## tin niobate (R3)
r²SCAN results
distance between the nearest niobium and oxygen atoms: 1.81 Å
distance between the nearest tin and oxygen atoms: 2.18 Å